Calculated properties

* Re3Fe on amorphous Al2O3: r2SCAN with HSE06 band edges (remark: a learned potential made the glass; doubtful) hole barrier 4.107 eV